At the a search for surface states (r2SCAN) level, Cd2Ge2AsP3 [C2] (remark: may differ on a face or cut of like energy) shows a calculated extension of empty surface states into the gap from the conduction band edge of 0.14 eV, a calculated extension of filled surface states into the gap from the valence band edge of 0.00 eV and a calculated total in-gap energy width of surface states of 0.14 eV.